Formula  Space group  Functional  Result
TiMo2TaSi4  Pmm2  PBEsol  unit-cell volume (Z = 1) 117.2 Å³
tetragonal AlWCa2  P4/nmm, tetragonal  r2SCAN  unit-cell volume (Z = 2) 202.7 Å³
Co5Ni4CuAg2  Cm  MACE-MPA-0 (machine-learned potential)  unit-cell volume 294.3 Å³; number of formula units Z 2
PrFe6In6  Immm  PBE  unit-cell volume (Z = 2) 463.8 Å³; volume per atom 17.84 Å³
monoclinic PbSiGe4  Cc, monoclinic  HSE06  unit-cell volume 595.4 Å³; number of atoms in the cell 24; volume per atom 24.81 Å³
monoclinic PtSn2HfS8  C2/m, monoclinic  PBEsol  unit-cell volume (Z = 2) 531.9 Å³; volume per atom 22.16 Å³
hexagonal Au2CoZr6  P-62m, hexagonal  r2SCAN  unit-cell volume 181.9 Å³; number of formula units Z 1
trigonal Ga3NPAs  P3m1, trigonal  PET-OMAD-S (machine-learned potential)  unit-cell volume (Z = 1) 107.1 Å³
monoclinic TaHf2O5N  P2_1/c, monoclinic  HSE06  unit-cell volume (Z = 4) 403.6 Å³
orthorhombic Mo2TaTi  Imm2, orthorhombic  SevenNet-0 (machine-learned potential)  unit-cell volume 132.1 Å³; number of atoms in the cell 8
tetragonal TaHf4BC4  I4/m, tetragonal  r2SCAN  unit-cell volume (Z = 2) 247.8 Å³
hexagonal MoO3  P6_3, hexagonal  LDA  unit-cell volume (Z = 2) 93.38 Å³
cubic BiInMg  F-43m, cubic  LDA  unit-cell volume 331.4 Å³; number of formula units Z 4
tetragonal CdTl4I6  P4/mnc, tetragonal  r2SCAN-L  unit-cell volume (22 atoms) 857.8 Å³